First-principles data

Na₄CdOF₄ in P4₂/m | DFT (r2SCAN) | net spin moment 0.00 μ_B/atom
TiTa₂W in P4/mmm | DFT (r2SCAN) | net spin moment 0.00 μ_B/atom
Cu₂HgSnTe₄ in Pnma | DFT (PBEsol) | net spin moment 0.00 μ_B/atom
Sc4NiIn3 in P4/mmm | DFT (r2SCAN) | net spin moment 0.00 μ_B/atom
YCoGa in P6̄2m | DFT (r2SCAN) | net spin moment 0.00 μ_B/atom
Ni₁₂MgSi₃ in P4/mmm | optB86b-vdW | net spin moment 0.06 μ_B/atom
Y₅CN₄ in R3̄m | DFT (r2SCAN) | net spin moment 0.00 μ_B/atom
GaSb (gallium antimonide) | HSE06+D3 | net spin moment 0.00 μ_B/atom
CoTiRhSe4 in Cm, (010) surface, 5.2 Å film | DFT (r2SCAN) | net spin moment 0.38 μ_B/atom
VNiGa in P6₃/mmc | DFT (r2SCAN) | net spin moment 0.00 μ_B/atom
ordered Sn₀.₁₂₅Si₀.₈₇₅ in Cmcm | r2SCAN+rVV10 | net spin moment 0.00 μ_B/atom
Sr₃LaMnCrO₈ in Amm2 | r2SCAN+U | net spin moment 0.00 μ_B/atom